Computed values

Crystal & Symmetry & Functional & Unit cell volume (Z = 8) [Å³] \\
\hline
monoclinic Cu2 O5 V1 & P2$_{1}$/c & r2SCAN & 696.3 \\